{"compound": "monoclinic Ta4Si3Ge", "space_group": "No. 12", "method": "PBEsol", "unit cell volume [Å³]": 252.6, "number of formula units Z": 2}
{"compound": "trigonal Er2O2CN2", "space_group": "No. 164", "method": "optB86b-vdW", "unit cell volume [Å³]": 94.22, "number of formula units Z": 1, "volume per atom [Å³]": 13.46}
{"compound": "tetragonal ordered RhIn0.125Ga0.125Al0.75", "space_group": "No. 139", "method": "PET-MAD-S 1.6 (machine-learned potential)", "unit cell volume (32 atoms) [Å³]": 438.5}
{"compound": "tetragonal MgCa4Ba", "space_group": "No. 123", "method": "r2SCAN", "unit cell volume [Å³]": 256.9, "number of atoms in the cell": 6, "volume per atom [Å³]": 42.82}
{"compound": "tetragonal tungsten disilicide", "method": "MACE-MPA-0 (machine-learned potential)", "unit cell volume [Å³]": 81.06, "number of formula units Z": 2}
{"compound": "rhombohedral Zr3HgRb2O8", "space_group": "No. 160", "method": "r2SCAN", "unit cell volume (hexagonal axes) [Å³]": 761.9, "number of formula units Z": 3}
{"compound": "rhombohedral Sb2TeSe2", "space_group": "No. 166", "method": "HSE06+D3", "unit cell volume (hexagonal axes, 15 atoms) [Å³]": 403.6}
{"compound": "rhombohedral rubidium tantalate", "space_group": "No. 160", "method": "r2SCAN", "unit cell volume (hexagonal axes, Z = 3) [Å³]": 198.8, "volume per atom [Å³]": 13.25}
{"compound": "tetragonal Li2BF5", "space_group": "No. 141", "method": "r2SCAN", "unit cell volume (Z = 4) [Å³]": 317.1}
{"compound": "trigonal Al9RuMo2", "space_group": "No. 149", "method": "r2SCAN", "unit cell volume [Å³]": 178.6, "number of formula units Z": 1, "volume per atom [Å³]": 14.89}
{"compound": "orthorhombic Y2SrTe4", "space_group": "No. 63", "method": "r²SCAN+rVV10", "unit cell volume [Å³]": 956.8, "number of atoms in the cell": 28}
{"compound": "Ti2Si2O7", "space_group": "C2/m", "method": "PBEsol", "unit cell volume [Å³]": 238.9, "number of atoms in the cell": 22, "volume per atom [Å³]": 10.86}
{"compound": "kesterite CZGS", "method": "LDA", "unit cell volume [Å³]": 285.5, "number of atoms in the cell": 16}
{"compound": "Chevrel phase Mo6HoS8", "method": "r2SCAN", "unit cell volume (hexagonal axes, 45 atoms) [Å³]": 815.8}
{"compound": "hexagonal-diamond Ge", "space_group": "P63/mmc", "method": "PBE", "unit cell volume (4 atoms) [Å³]": 95.48}
{"compound": "KMgSb", "space_group": "P4/nmm", "method": "PET-OMat-S+D3(BJ) (machine-learned potential)", "unit cell volume [Å³]": 184.1, "number of formula units Z": 2}
{"compound": "tetragonal CdRhSr2N", "space_group": "No. 123", "method": "vdW-DF-cx", "unit cell volume [Å³]": 110.5, "number of formula units Z": 1}
{"compound": "hexagonal ordered Ta0.5Nb0.5Co2", "space_group": "No. 186", "method": "r2SCAN", "unit cell volume [Å³]": 155.8, "number of atoms in the cell": 12}
{"compound": "cubic VLi3S4", "space_group": "No. 215", "method": "r²SCAN+rVV10", "unit cell volume [Å³]": 202.3, "number of atoms in the cell": 8}
{"compound": "tetragonal Ru2HfSb2", "space_group": "No. 139", "method": "WC", "unit cell volume [Å³]": 199.3, "number of atoms in the cell": 10}
{"compound": "triclinic AgCuMo8", "space_group": "No. 2", "method": "EAM (force field)", "unit cell volume (Z = 1) [Å³]": 157.4}
{"compound": "monoclinic CoLa2SrO6", "space_group": "No. 12", "method": "r²SCAN+U", "unit cell volume [Å³]": 575.2, "number of atoms in the cell": 40}
{"compound": "hexagonal MnNbGe", "space_group": "No. 189", "method": "r2SCAN", "unit cell volume [Å³]": 138.8, "number of formula units Z": 3, "volume per atom [Å³]": 15.42}
{"compound": "trigonal ordered GeS0.2Se1.8", "space_group": "No. 156", "method": "PBE+D3(BJ)", "unit cell volume (15 atoms) [Å³]": 329.7}
{"compound": "Y3PdHg2", "space_group": "P-3m1", "method": "HSE06", "unit cell volume [Å³]": 145.3, "number of formula units Z": 1}
{"compound": "rhombohedral YRb2KI6", "space_group": "No. 148", "method": "r2SCAN", "unit cell volume (hexagonal axes, Z = 3) [Å³]": 1475}
{"compound": "RuCo4NiPt2", "space_group": "R-3m", "method": "PET-OMat-S (machine-learned potential)", "unit cell volume (hexagonal axes, 24 atoms) [Å³]": 306.6, "volume per atom [Å³]": 12.78}
{"compound": "L12 YAl3", "space_group": "Pm-3m", "method": "r2SCAN", "unit cell volume (Z = 1) [Å³]": 76.23}
{"compound": "rhombohedral Pb3Si", "space_group": "No. 160", "method": "r2SCAN", "unit cell volume (hexagonal axes, 12 atoms) [Å³]": 430.7}
{"compound": "cubic RhYTe", "space_group": "No. 216", "method": "r2SCAN", "unit cell volume (Z = 4) [Å³]": 274.8}
{"compound": "trigonal TiB4O2N4", "space_group": "No. 143", "method": "r2SCAN", "unit cell volume [Å³]": 334.6, "number of formula units Z": 3}
{"compound": "GaAl2P3", "space_group": "Imm2", "method": "r2SCAN", "unit cell volume (12 atoms) [Å³]": 245.0}